First-principles data

According to r2SCAN, Sc5SnSe4 (space group I4/m, no. 87) has a 3d orbital population per Sc atom (occupied states) of 1.9, an occupied Sc 3d band center relative to the Fermi level of -3.10 eV, a 5s orbital population per Sn atom (occupied states) of 1.4, an occupied Sn 5s band center relative to the Fermi level of -8.06 eV, a 5p orbital population per Sn atom (occupied states) of 3.4 and an occupied Sn 5p band center relative to the Fermi level of -2.30 eV.
At the HSE06 level, CsXeF7 (space group P2_13, no. 198) shows a calculated energy band gap of 4.88 eV.
According to HSE06, C14H13BrO4 (space group P-1, no. 2) has a calculated lowest direct bandgap of 4.00 eV and a calculated band-gap energy (incl. SOC) of 3.96 eV.
According to r2SCAN+rVV10, CsRbHCl (space group R3m, no. 160) has a volume of 33.5 Å³ per atom.
At the r2SCAN level, Mg12In3Sn (space group P4/mmm, no. 123) shows a shortest Mg–In distance of 3.15 Å, a NN Mg–Mg separation of 3.15 Å and a shortest Mg–Sn distance of 3.15 Å.
According to r2SCAN+U, Cu2FeAsO6 (space group P1, no. 1) has a principal component of the electric field gradient at the iron site of -2.52 ×10²¹ V/m², an asymmetry parameter of the electric field gradient at Fe of 0.74, a principal component of the electric field gradient at the arsenic site of 1.48 ×10²¹ V/m², an asymmetry parameter of the electric field gradient at As of 0.75, an absolute value of eQV_zz/h at the arsenic nucleus of 11.1 MHz and a highest pure quadrupole resonance frequency of arsenic of 6.04 MHz.
At the r2SCAN shifted to the HSE06 gap level, YHfF7 (space group P2_1, no. 4) shows a n∞ of 1.47, an ε_inf of 2.15, an index of refraction n for 589 nm light of 1.47, a long-wavelength birefringence of 0.013, a refractive-index anisotropy at 589 nm of 0.014 and an Abbe number (νd) of 92.
According to r2SCAN+SOC, holes in CuTaO3 (space group Pnma, no. 62) (remark: The undoped crystal's own electrons and holes change the coefficient by 10 μV/K or more up to 10¹⁸ per cm³ at 600 K and up to 10²⁰ at 900 K, and the second set's often at heavier doping and lower temperature too. Those values, of which some even have their sign reversed, hang on the gap, and on giving electrons and holes the same relaxation time. r2SCAN usually makes a gap too narrow. HSE06 gives these bands a gap of 2.03 eV; The holes are so heavy that they may hop rather than move in bands, which the calculation assumes) has a Seebeck coefficient S at T = 300 K and doping concentration 1e+18 cm⁻³ of 793 uV/K, a Seebeck coefficient S at T = 300 K and doping concentration 1e+19 cm⁻³ of 595 uV/K, a Seebeck coefficient S at T = 300 K and doping concentration 1e+20 cm⁻³ of 397 uV/K and a Seebeck coefficient S at T = 300 K and doping concentration 1e+21 cm⁻³ of 203 uV/K.
At the MACE-MPA-0 (machine-learned potential) level, BeAg2SiTe4 (space group I-42m, no. 121) shows a wavenumber of the lowest-lying optical phonon at the Brillouin zone centre (negative if imaginary) of 47.36 cm^-1.
According to r2SCAN+U, Zn2Fe3CrO8 (space group R-3m, no. 166) (at T = 600 K) has a median free path of the heat carriers of 80 nm, a median group speed of heat-conducting phonon modes of 3.6 km/s and a median relaxation time of heat-carrying phonons of 16 ps.
According to r2SCAN+rVV10, Pm-3n V3Sb(111) on P-3m1 Nd2O2S(0001) (remark: this method failed a lab check: work of separation) has an ideal work of separation of 2.74 J/m^2.
According to r2SCAN, LaIr5Si2 (space group Immm, no. 71) has a principal component of the electric field gradient at the lanthanum site of 3.76 ×10²¹ V/m², an asymmetry parameter of the electric field gradient at La of 0.42, an absolute value of eQV_zz/h at the lanthanum nucleus of 18.7 MHz, a highest pure quadrupole resonance frequency of lanthanum of 3.94 MHz and a principal component of the electric field gradient at the silicon site of 3.55 ×10²¹ V/m².